Simulation summary

revTPSS run on C14 YOs2 in P63/mmc finished: volume = 17.6 A^3/atom